Simulation summary

According to DFT-r2SCAN, K₂Mg₂O₃ in P2₁/c, No. 14 has a cell volume (Z = 2) of 209.9 Å³.
According to r²SCAN+D4, PH₅Cl₄ in Cc, No. 9 has a cell volume (Z = 4) of 677.2 Å³.
At the DFT-PBE level, ZrIr₃B₂ in P6/mmm, No. 191 shows a cell volume of 78.54 Å³ and a number of atoms in the cell of 6.
At the DFT-PBEsol level, K₂Te₃ in Pnma, No. 62 shows a cell volume (20 atoms) of 722.3 Å³.
At the DFT-PBEsol level, BaFCl in P4/nmm shows a cell volume (6 atoms) of 134.9 Å³ and a volume per atom of 22.48 Å³.
At the SevenNet-l3i5 (machine-learned potential) level, CoAu₅ in P4/mmm, No. 123 shows a cell volume of 100.9 Å³ and a number of formula units Z of 1.
According to DFT-r2SCAN, MgTaPt₆ in Cmmm, No. 65 has a cell volume of 247.9 Å³ and a number of atoms in the cell of 16.
According to DFT-PBEsol, Ag₂MnGaSe₄ in Ama2, No. 40 has a cell volume of 774.3 Å³ and a number of formula units Z of 4.
According to r²SCAN+rVV10, Z phase (NbCrN) has a cell volume (Z = 2) of 66.20 Å³ and a volume per atom of 11.03 Å³.
At the HISS level, Ba2PbSrO4 in Cmmm shows a cell volume (Z = 2) of 306.3 Å³.
According to MACE-MPA-0 (machine-learned potential), Sn2SiGeO8 in Immm has a cell volume (24 atoms) of 255.6 Å³.
At the DFT-PBEsol level, hexagonal Gd₂O₂S in P3̄m1, No. 164 shows a cell volume of 83.37 Å³ and a number of atoms in the cell of 5.
At the r²SCAN+rVV10 level, Cd₅Te₄S in Imm2, No. 44 shows a cell volume of 648.6 Å³ and a number of formula units Z of 2.
According to DFT-r2SCAN, ScAuAg in I4mm, No. 107 has a cell volume of 110.3 Å³ and a number of formula units Z of 2.
At the r²SCAN+U level, Sr₆Mn₅O₁₆ in Cmce, No. 64 shows a cell volume (108 atoms) of 1362 Å³ and a volume per atom of 12.61 Å³.
At the DFT-PBEsol level, PtLi₇ in Fm3̄m, No. 225 shows a cell volume (32 atoms) of 485.1 Å³.